First-principles data

- Sc$_3$Zr$_3$IrTe$_2$ in P-62m, 193Ir Mössbauer spectrum: DFT-r2SCAN isomer shift against Ir metal (Ir) 2.49 mm/s
- CuFeIrO$_6$ in C2/c, 193Ir Mössbauer spectrum: DFT-r2SCAN isomer shift against Ir metal (Ir) 0.65 mm/s